Calculated properties

According to r2SCAN, a Nb0.6Si0.4O2.3/4H-SiC gate stack (remark: a learned potential made the glass) has an insulator density of 3.01 g/cm³ and an insulator's optical permittivity of 3.03. According to r2SCAN, a La0.7Zn0.3O1.35/4H-SiC gate stack (remark: a learned potential made the glass) has an insulator density of 5.964 g/cm³ and an insulator's optical permittivity of 4.130. According to r2SCAN, a La0.7Al0.3O0.91N0.39/1L MoTe2 gate stack (remark: a learned potential made the glass; this method failed its lab check) has an insulator density of 5.341 g/cm³ and an insulator's optical permittivity of 4.471. At the r2SCAN level, a Si0.6Al0.4N1.2/4H-SiC gate stack (remark: a learned potential made the glass) shows an insulator density of 2.76 g/cm³ and an insulator's optical permittivity of 3.92. According to r2SCAN, amorphous Lu0.8Nb0.2O1.7 on Ge (remark: a learned potential made the glass; this method failed its lab check) has an insulator density of 8.210 g/cm³ and an insulator's optical permittivity of 3.835. At the r2SCAN level, amorphous Ta0.6Ti0.4O1.67N0.42 on GaN (remark: a learned potential made the glass) shows an insulator density of 6.099 g/cm³ and an insulator's optical permittivity of 4.969. At the r2SCAN level, a Si0.9Ta0.1O1.76N0.2/InAs gate stack (remark: a learned potential made the glass; this method failed its lab check) shows an insulator density of 2.777 g/cm³ and an insulator's optical permittivity of 2.372. At the r2SCAN level, a Hf0.6La0.4O1.8/GaN gate stack (remark: a learned potential made the glass) shows an insulator density of 7.774 g/cm³ and an insulator's optical permittivity of 4.109. At the r2SCAN level, a Sc0.6Nd0.4O1.5/4H-SiC gate stack (remark: a learned potential made the glass) shows an insulator density of 4.938 g/cm³ and an insulator's optical permittivity of 4.030. According to r2SCAN, a Hf2Ta2O9/Si gate stack (remark: a learned potential made the glass; this method failed its lab check) has an insulator density of 7.559 g/cm³ and an insulator's optical permittivity of 3.904. At the r2SCAN level, a HfMgO3/4H-SiC gate stack (remark: a learned potential made the glass) shows an insulator density of 6.857 g/cm³ and an insulator's optical permittivity of 3.622. According to r2SCAN, a Si0.8P0.2O2.1/4H-SiC gate stack (remark: a learned potential made the glass) has an insulator density of 2.182 g/cm³ and an insulator's optical permittivity of 2.102. At the r2SCAN level, a P2O5/1L WSe2 gate stack (remark: a learned potential made the glass; this method failed its lab check) shows an insulator density of 1.923 g/cm³ and an insulator's optical permittivity of 1.993. At the r2SCAN level, a Mg0.9Sr0.1O/GaN gate stack (remark: a learned potential made the glass) shows an insulator density of 3.089 g/cm³ and an insulator's optical permittivity of 2.952. According to r2SCAN, a B2O3/SiGe gate stack (remark: a learned potential made the glass; this method failed its lab check) has an insulator density of 1.553 g/cm³ and an insulator's optical permittivity of 1.930.